TiMgF6 (#148)
functional: r²SCAN
heat of formation: -3.77 eV per atom

InNaO2 (#166), +1% uniaxial strain along [0001], other dimensions held
functional: mBJ
remark: doubtful
reciprocal of the direction-averaged inverse hole effective mass: 1.860 m_0